At the DFT (PBEsol) level, Ti2W3 [No. 166] shows a ρλ along the c-axis of 7.687 10⁻¹⁶ Ω m². According to r2SCAN meta-GGA, ZrRuAg2 [No. 123] has a ρλ along the c-axis of 36.41 10⁻¹⁶ Ω m². At the r2SCAN meta-GGA level, W2Ru3Al [No. 123] shows a ρλ along the c-axis of 13.72 10⁻¹⁶ Ω m². At the DFT (PBEsol) level, AlB2 (aluminium diboride) [No. 191] shows a ρλ along the c-axis of 6.750 10⁻¹⁶ Ω m². According to r2SCAN meta-GGA, Ca2Rh3Zn [No. 166] has a ρλ along the c-axis of 39.91 10⁻¹⁶ Ω m².